## crystalline VWN2 on amorphous Al2O3 with 2 O/nm² between them
r2SCAN with HSE06 band edges results
remark: a learned potential made the glass; doubtful
hole injection barrier: 4.044 eV

## Al5Si in Cmmm
r2SCAN meta-GGA results
average interband ε₂ between 800 and 2500 nm: 77

## Ru2Sr2Ge2N in C2/m, (20-1) slab, terminated by half a layer of N, with Sr beneath
r2SCAN meta-GGA results
isotropic surface stress f (tensile positive): 0.6 N/m

## Au6Ni in C2/m
r2SCAN meta-GGA results
mean atomic volume: 17 Å³ per atom